| compound | symmetry | system | theory | result |
|---|---|---|---|---|
| orthorhombic Li6BiSb | Pmmn | 2 + 2 superlattice | r2SCAN | harmonic mean of the directional hole effective masses 0.281 m₀ |
| trigonal SrAlGeH | P3m1 | -1% biaxial strain in the (0001) plane | PBE | harmonic mean of the directional hole effective masses 0.216 m₀; strain energy 2.061 meV per atom; half-trace of the in-plane stress tensor (compression negative) -1.590 GPa |